Formula; Space group; Functional; Result
trigonal ZnPd₂Mg₆; P3̄m1, #164; TM; unit cell volume (9 atoms) 156.8 Å³
monoclinic NbK₃O₃S; P2₁/m, #11; r2SCAN; "unit cell volume 359.2 Å³; number of atoms in the cell 16; volume per atom 22.45 Å³"
cubic In₈Pt₃; Pm3̄m, #221; r2SCAN+rVV10; unit cell volume (11 atoms) 250.2 Å³
PdIn; Pm-3m; PET-OMAD-S (machine-learned potential); "unit cell volume 34.26 Å³; number of atoms in the cell 2"
Cs3SnPb2Br9; P-3m1; MACE-MPA-0 (machine-learned potential); "unit cell volume 640.5 Å³; number of formula units Z 1"
orthorhombic HgKCl₃; Pnma, #62; r2SCAN+rVV10; "unit cell volume 520.0 Å³; number of formula units Z 4; volume per atom 26.00 Å³"
cubic gallium antimonide; -; vdW-DF3-opt2; "unit cell volume 232.6 Å³; number of formula units Z 4"
RuWC2; P3m1; PBEsol; "unit cell volume 48.21 Å³; number of atoms in the cell 4; volume per atom 12.05 Å³"